With r2SCAN+rVV10, we obtain for Pm-3m LaPd₃ (100)/I4/mcm Fe₂B (101) a work of separation (WoS) of 3.70 J m-2, a d_min (film–substrate) of 2.23 angstrom and a Φ(LaPd₃) − Φ(Fe₂B) of 0.694 eV.
With r2SCAN+rVV10, we obtain for TaS₂ in bilayer form a kn of 70.5 GPa/nm, a ks of 22.9 GPa/nm and a vertical separation Δz from the lower layer's top atom to the upper layer's bottom atom of 2.99 angstrom.
With HSE06, we obtain for a Mg vacancy in AgMg₂InSe₄ (space group #8) (Wyckoff position 2a (0.23, 0, 0.58)) an ε(0/−) − Ev of 0.54 eV, an Ec − ε(0/−) of 0.62 eV, an ε(−/2−) − Ev of 0.79 eV and an Ec − ε(−/2−) of 0.37 eV.
With r2SCAN+SOC, we obtain for holes in PbZrO3 (space group R-3) a thermoelectric power at 900 K and a carrier density of 1e+18 cm⁻³ of 675 μV K⁻¹, a thermoelectric power at 900 K and a carrier density of 1e+19 cm⁻³ of 477 μV K⁻¹, a thermoelectric power at 900 K and a carrier density of 1e+20 cm⁻³ of 283 μV K⁻¹ and a thermoelectric power at 900 K and a carrier density of 1e+21 cm⁻³ of 109 μV K⁻¹.
Calculations on CaPd₃Sn (space group #63) with r2SCAN yield a minimum Pd–Pd interatomic distance of 2.58 angstrom, a shortest Pd–Sn distance of 2.58 angstrom and a shortest Ca–Pd distance of 3.13 angstrom.
Calculations on C18H10Br2N2O2S (space group C2/c) with r2SCAN+rVV10 yield a hole eff. mass (8° from [101]) of 2.4 m_e, a b-axis hole effective mass of 2.6 m_e and a hole eff. mass (8° from [10−1]) of 33 m_e.
With r2SCAN, we obtain for PdSb₂O₆ (space group #162) a ΔE to next VB (same spin) of 0.00 eV.
Calculations on the Pmmn Cu₃Al (100)/F-43m ZnSe (110) contact with r2SCAN+rVV10 with HSE06 band edges (remark: this method failed a lab check: a barrier's change between two metals on one substrate) yield an n-type Schottky barrier of 0.78 eV and a p-type Schottky barrier of 1.57 eV.
With r2SCAN+rVV10 with HSE06 band edges, we obtain for the P4₁2₁2 Ti₅Si₄ (001)/Pm-3m BaSnO₃ (100) contact (remark: this method failed a lab check: a barrier's change between two metals on one substrate) an n-type Schottky barrier of -0.647 eV and a p-type Schottky barrier of 3.23 eV.
Calculations on Pnma SnSe (100)/R-3m TlErS₂ (0001) with r2SCAN+rVV10 yield a work of separation (WoS) of 0.262 J m-2, a d_min (film–substrate) of 3.48 angstrom and an interfacial dipole energy of -0.0339 eV.
With HSE06, we obtain for PtPd₂Cu (space group #123) (remark: without LO-TO splitting) a highest optical phonon frequency at Γ of 228 cm-1.
With r2SCAN+rVV10 shifted to the HSE06 gap, we obtain for MnFeSe₂ (space group #115) a n(0) of 2.68, an ion-clamped dielectric constant of 7.19, an index of refraction at 589 nm of 3.06, a birefringence Δn at long wavelengths of 0.480, a birefringence at a wavelength of 589 nm of 0.684 and an optical absorption edge at 1 μm⁻¹ (direct transitions only) of 1.98 eV.
Calculations on EuPdPb₂ (space group #63) with r2SCAN yield a cell volume per atom of 26.0 Å³ per atom.
With r2SCAN+rVV10, we obtain for ordered CaAs₀.₅P₀.₅ (space group #187) a ΔE(VB1–VB2) of 0.00 eV.
With r2SCAN with HSE06 band edges, we obtain for La₃Mo on top of a-ZrO₂ (remark: a learned potential made the glass; doubtful) a p-type Schottky barrier of 4.394 eV.
Calculations on Pb₇O₄(BO₃)Br₃ (space group #15) with HSE06 yield a calculated Eg of 2.95 eV.